DFT results

Crystal & Symmetry & Method & Remark & Result \\
\hline
PbZrCl6 & Pmma & optB88-vdW & - & unit cell volume (Z = 2) 447.2 Å³ \\
Fe$_3$Ru$_2$F$_{15}$ & No. 2 & r²SCAN+rVV10 & - & volume of the conventional unit cell (Z = 1) 236.4 Å³ \\
LaCo$_3$Al$_2$ & No. 191 & hybrid DFT (HSE06) & doubtful & unit-cell volume (Z = 1) 101.6 Å³; volume per atom 16.93 Å³ \\
YAl & No. 221 & r²SCAN+rVV10 & - & volume of the unit cell (Z = 1) 46.32 Å³; volume per atom 23.16 Å³ \\
IrCuO4 & Cmmm & SevenNet-l3i5 (machine-learned potential) & - & cell volume (Z = 2) 128.9 Å³; volume per atom 10.74 Å³ \\
Ba2Co3P3 & Immm & DFT (r2SCAN) & - & volume of the unit cell (Z = 4) 665.7 Å³; volume per atom 20.80 Å³ \\
Pb4SnTe5 & I4/mmm & DFT (PBEsol) & - & volume of the conventional unit cell (20 atoms) 659.7 Å³; volume per atom 32.99 Å³ \\
fluorite-type LuH2 & Fm-3m & DFT (PBEsol) & - & cell volume (12 atoms) 122.2 Å³; volume per atom 10.19 Å³ \\
Hf$_3$TaS$_2$Se$_6$ & No. 10 & r²SCAN+D3(BJ) & - & volume of the conventional unit cell 283.4 Å³; number of formula units Z 1 \\
NaGeBr3 & Cc & r²SCAN+rVV10 & - & volume of the conventional unit cell 563.4 Å³; number of formula units Z 4 \\
Al5P3Sb2 & Cm & DFT (PBE) & - & volume of the conventional unit cell 489.8 Å³; number of formula units Z 2 \\
RbCN & No. 59 & DFT (PBEsol) & - & cell volume V 153.8 Å³; number of formula units Z 2 \\
Fe$_2$BiSbO$_8$ & No. 71 & SevenNet-0 (machine-learned potential) & - & cell volume V 290.8 Å³; number of formula units Z 2; volume per atom 12.11 Å³ \\
SnGe$_5$Pb$_2$ & No. 160 & WC & - & unit-cell volume (hexagonal axes, 24 atoms) 690.8 Å³; volume per atom 28.78 Å³ \\
HgZnTe2 & R3m & AM05 & - & unit cell volume (hexagonal axes) 384.3 Å³; number of atoms in the cell 12 \\
BaCa$_2$Ag$_3$O$_6$ & No. 12 & SevenNet-l3i5 (machine-learned potential) & - & volume of the conventional unit cell (24 atoms) 374.7 Å³ \\